Simulation summary

DFT-r2SCAN run on NpIr3B2 (P6/mmm) finished: net moment = 3.82 μB/formula unit
DFT-r2SCAN run on NdZnIn (P63/mmc) (remark: 4f moments left out) finished: magnetic moment = 0.00 μB/formula unit
WC run on HfCrN2 (P-3m1) (remark: another spin order may be lower) finished: magnetic moment = 2.34 μB/formula unit
DFT-PBE run on AgAuMn2As2 (P-4m2) (remark: another spin order may be lower) finished: total magnetic moment = 6.96 μB/formula unit
r2SCAN+rVV10 run on Rb2NaAcCl6 (Fm-3m) finished: magnetic moment = 0.00 μB per formula unit
SOGGA11 run on trimanganese silicide (Mn3Si) (R-3m) (remark: another spin order may be lower) finished: net magnetisation per formula unit = 4.89 μ_B
r2SCAN+U run on Fe2O(PO4) (C2/c) finished: total spin moment = 0.00 μB/formula unit
DFT-PBEsol run on Sc3UCu8Si8 (I4mm) (remark: another spin order may be lower) finished: magnetic moment = 1.90 μB per formula unit
r2SCAN+rVV10 run on RhNb2O7 (C2/c) finished: net moment per formula unit = 0.00 μB
DFT (LDA) run on ScCo2Ag (P4/mmm) (remark: another spin order may be lower) finished: total magnetic moment = 1.72 μB per formula unit
r2SCAN+rVV10 run on Ag8WSb7S8 (Cm) finished: net magnetic moment = 0.00 μB per formula unit
DFT-r2SCAN run on ZrFe4Ru (F-43m) finished: net moment per formula unit = 11.3 μB